Calculated properties

[r2SCAN + spin-orbit coupling] cassiterite (SnO2), mobile electrons: highest power factor over relaxation time (300 K) = 1.9 ×10¹⁰ W/(m K² s), highest power factor over relaxation time (600 K) = 5.4 ×10¹⁰ W/(m K² s), highest power factor over relaxation time (900 K) = 9.7 ×10¹⁰ W/(m K² s)